We ran r2SCAN+rVV10 with HSE06 band edges on CdZnTe2(112) [P-4m2] [zincblende (110)] on a CaO2H2(0001) [P-3m1] substrate and found that its valence band offset of CdZnTe2 with respect to CaO2H2 is 0.702 eV and its conduction band offset of CdZnTe2 with respect to CaO2H2 is -3.91 eV. When Fm-3m GeTe(100) on P-4m2 AlGaAs2(100) [zincblende (110)] is calculated with r2SCAN+rVV10 with HSE06 band edges, the valence band offset of GeTe with respect to AlGaAs2 is 0.26 eV and the conduction band offset of GeTe with respect to AlGaAs2 is -1.21 eV. We ran r2SCAN+rVV10 with HSE06 band edges on ZnTe(110) [F-43m] on a RbLuSe2(10-14) [R-3m] substrate and found that its valence band offset of ZnTe with respect to RbLuSe2 is 0.38 eV and its conduction band offset of ZnTe with respect to RbLuSe2 is -0.24 eV. When SiO2(100) [P41212] on a Ge(110) [Fd-3m] substrate is calculated with r2SCAN+rVV10 with HSE06 band edges, the valence band offset of SiO2 with respect to Ge is -4.18 eV and the conduction band offset of SiO2 with respect to Ge is 2.71 eV. We ran r2SCAN+rVV10 with HSE06 band edges on Ba2ZnN2(001) [I4/mmm] on an InP(100) [F-43m] substrate and found that its valence band offset of Ba2ZnN2 with respect to InP is 0.554 eV and its conduction band offset of Ba2ZnN2 with respect to InP is 0.356 eV. When Sr2ZnN2(001) [I4/mmm] on a SrH2(001) [Pnma] substrate, coincidence cell 2 is calculated with r2SCAN+rVV10 with HSE06 band edges, the valence band offset of Sr2ZnN2 with respect to SrH2 is 1.96 eV and the conduction band offset of Sr2ZnN2 with respect to SrH2 is -0.632 eV. When Fm-3m PbS(110) on P21/c Pb2O3(10-1) is calculated with r2SCAN+rVV10 with HSE06 band edges, the valence band offset of PbS with respect to Pb2O3 is 1.80 eV. When P-4m2 Si3Ge(112) [diamond structure (110)] on Pm-3m KHgF3(110) is calculated with r2SCAN+rVV10 with HSE06 band edges, the valence band offset of Si3Ge with respect to KHgF3 is 1.78 eV and the conduction band offset of Si3Ge with respect to KHgF3 is 0.440 eV. When PbTiO3(100) [P4mm] on an As2Se3(010) [P21/c] substrate is calculated with r2SCAN+rVV10 with HSE06 band edges, the valence band offset of PbTiO3 with respect to As2Se3 is 0.13 eV and the conduction band offset of PbTiO3 with respect to As2Se3 is 1.02 eV. When ZnGeN2(010) [Pna21] on a CuBSe2(101) [I-42d] substrate is calculated with r2SCAN+rVV10 with HSE06 band edges, the valence band offset of ZnGeN2 with respect to CuBSe2 is -1.78 eV and the conduction band offset of ZnGeN2 with respect to CuBSe2 is -0.86 eV. When I-42d ZnSnSb2(100) on F-43m ZnTe(100), fit 2 is calculated with r2SCAN+rVV10 with HSE06 band edges (remark: not checked against measurements), the valence band offset of ZnSnSb2 with respect to ZnTe is 0.50 eV and the conduction band offset of ZnSnSb2 with respect to ZnTe is -1.17 eV. We ran r2SCAN+rVV10 with dielectric-dependent hybrid r2SCAN band edges on CuBr(110) [F-43m] on a CuGaSe2(110) [I-42d] substrate (remark: not checked against measurements) and found that its valence band offset of CuBr with respect to CuGaSe2 is -0.60 eV and its conduction band offset of CuBr with respect to CuGaSe2 is 0.76 eV. We ran r2SCAN+rVV10 with HSE06 band edges on P43212 SiO2(001) on Fdd2 Ag2O3(010) and found that its valence band offset of SiO2 with respect to Ag2O3 is -0.98 eV and its conduction band offset of SiO2 with respect to Ag2O3 is 4.91 eV. When In6WO12(12-3-1) [R-3] on an AgScO2(01-12) [R-3m] substrate is calculated with r2SCAN+rVV10 with HSE06 band edges, the valence band offset of In6WO12 with respect to AgScO2 is -1.35 eV and the conduction band offset of In6WO12 with respect to AgScO2 is -1.15 eV. We ran r2SCAN+rVV10 with HSE06 band edges on BN(110) [F-43m] on a TiO2(112) [I41/amd] substrate, coincidence cell 2 and found that its valence band offset of BN with respect to TiO2 is 1.44 eV and its conduction band offset of BN with respect to TiO2 is 3.64 eV. We ran r2SCAN+rVV10 with HSE06 band edges on KTaO3(110) [Pm-3m] on a LaTaO4(001) [P21/c] substrate, coincidence cell 2 and found that its valence band offset of KTaO3 with respect to LaTaO4 is -0.990 eV and its conduction band offset of KTaO3 with respect to LaTaO4 is -2.56 eV.